Calculated properties

## orthorhombic Sr₂Ir₂O₇ [Imma]
DFT-r2SCAN results
total m_s (with SOC): 0.98 μB per formula unit

## monoclinic Ba₃BiO₆ [P2₁/c]
DFT-r2SCAN results
total m_s (with SOC): 0.99 μB per formula unit

## triclinic KNp₆O₁₈ [P1]
r²SCAN+U results
total m_s (with SOC): 0.99 μB per formula unit

## monoclinic Ba₆Au₃Ge [P2₁/m]
DFT-r2SCAN results
total m_s (with SOC): 0.30 μB per formula unit